Calculated properties

compound, space group, system, theory, remark, result
monoclinic AlYO3, "C2/m, No. 12", -, r2SCAN, -, electron effective mass m* 0.48 m_0
La5Rh2Pd2, Cmce, -, r2SCAN, -, average volume of lanthanum atoms by Bader partitioning 23.4 Å^3; average volume of rhodium atoms by Bader partitioning 27.1 Å^3; average volume of palladium atoms by Bader partitioning 31.3 Å^3
orthorhombic Cd4Te3Se, "Pmm2, No. 25", "(001) surface plane, half a plane of Cd termination above 2 Te, from the bulk band edges", HSE06, -, surface IP 5.49 eV
amorphous Be2Tm2O5 on GaN, -, -, r2SCAN with hybrid band edges, a learned potential made the glass; 4f levels left out, valence band offset E_v(GaN) − E_v(Be2Tm2O5) 1.208 eV
rhombohedral SrMgAg2, "R-3m, No. 166", -, r2SCAN, "metallic, and in good metals electrons carry most of the heat", electronic part of the thermal conductivity at 300 K derived from the electrical resistivity via the W–F law 83 W m⁻¹ K⁻¹; B/G 2.04; longitudinal speed of sound 3.43 km s⁻¹; v_t 1.87 km s⁻¹; average sound velocity 2.08 km s⁻¹; Debye temp. 209 K; minimum lattice thermal conductivity κ_min 0.45 W m⁻¹ K⁻¹
cubic GdBe13, "Fm-3c, No. 226", "(110) surface plane, Be termination above 2 Be", r2SCAN, -, work function 5.15 eV
hexagonal Li2PtSi3, "P63/mmc, No. 194", -, r2SCAN, -, distance between nearest silicon atoms 2.38 Å; Pt–Si nearest-neighbor distance 2.49 Å; Li–Si nearest-neighbor distance 2.82 Å
orthorhombic V3W2Mo, "Cmmm, No. 65", -, r2SCAN, -, R(450 nm) 54 %; R(550 nm) 57 %; R(633 nm) 59 %; R(650 nm) 60 %
monoclinic Sr2ZnGe, "P21/m, No. 11", -, r2SCAN, -, density ρ 4.36 g/cm^3; formation energy with respect to competing phases 39 meV per atom; cohesive energy of the solid 2.75 eV/atom
orthorhombic LiCaSb, "Pnma, No. 62", T = 600 K, r2SCAN, -, cubic anharmonic force as a percentage of the harmonic force at classical thermal displacements 27; percentage contribution of four-phonon processes to the scattering of heat-carrying phonons 14; percentage contribution of tunneling to thermal conductivity 8
tetragonal Hg2CdZnS4, "I-42m, No. 121", -, r2SCAN+SOC, "The undoped crystal's own electrons and holes change the coefficient by 10 μV/K or more up to 10¹⁸ per cm³ at 900 K, and the second set's often at heavier doping and lower temperature too. Those values hang on the gap, and on giving electrons and holes the same relaxation time. r2SCAN usually makes a gap too narrow. HSE06 gives these bands a gap of 1.38 eV", 600 K thermoelectric power (TEP) without doping -454 uV/K; 900 K thermoelectric power (TEP) without doping -286 uV/K
tetragonal Fe2CoZn, "P4/mmm, No. 123", -, r2SCAN, -, electric field gradient V_zz at Fe -4.53 ×10²¹ V/m²; η of the EFG at Fe 0.66; electric field gradient V_zz at Co -1.02 ×10²¹ V/m²; η of the EFG at Co 0.00; magnitude of the Co quadrupole coupling constant 10.4 MHz; highest-frequency Co NQR line 2.22 MHz
cubic Sc4Ir7As6, "Im-3m, No. 229", (211) surface plane, r2SCAN, -, surface energy per unit area 1.13 J/m²
trigonal InSiTe3, "P-31m, No. 162", -, rev-vdW-DF2, -, isolated-layer ionization energy IE (work function if metallic) 5.396 eV; total magnetic moment per area of an isolated single layer 0 μB per nm²; calculated difference between the minimum direct gap and the fundamental band gap of the freestanding monolayer 0.04 eV; calculated bulk-to-monolayer band-gap widening 0.60 eV
Pt2Se3Te, P1, "neutral Pt-on-Te antisite (site 2 of 2), 36-atom cell, from the pure elements", r2SCAN+D3(BJ), -, energy of formation 1.10 eV
orthorhombic BaSrBiNbO6, "P222, No. 16", -, r2SCAN, -, distance to the convex hull 51 meV per atom; cohesive energy of the solid 5.64 eV/atom; density ρ 6.72 g/cm^3; spin-orbit-corrected formation energy per atom -2.630 eV/atom